DFT results

[r2SCAN meta-GGA] PtAgZn2 (P4/mmm, No. 123): electronic DOS at the Fermi energy = 0.21 per eV per atom
[r2SCAN meta-GGA] Zr3NiIr2Ga3 (P-62m, No. 189): modulus of elasticity in shear = 69.0 GPa, Young's modulus of elasticity = 182 GPa, Poisson's ratio ν = 0.32, mass density = 10.3 g cm⁻³, bulk modulus = 167 GPa, universal elastic anisotropy (AU) = 1.8
[r²SCAN + spin-orbit coupling] Sr6Au2N3Cl (P-3m1): valence-band spin splitting = 0.00 meV, spin-splitting parameter α of the valence band = 0.00 eV Å, spin splitting ΔCB = 0.00 meV, CB spin-splitting coefficient α = 0.00 eV Å
[r²SCAN+rVV10 shifted to the HSE06 gap] LiTlUSe3 (Cmcm): calculated absorption onset energy minus bandgap = 0.14 eV, α at 589 nm (direct transitions only) = 0.00 per μm, ideal solar cell efficiency η (thickness L = 0.5 μm, direct absorption) = 15.0 %